DFT results

At the r2SCAN+D3(BJ) level, AgNCO in P21/m (at 1.5 GPa) shows a longest C–neighbour distance in the first coordination sphere of 1.198 Å and a relative change in volume ΔV/V$_{0}$ of -5.075 %.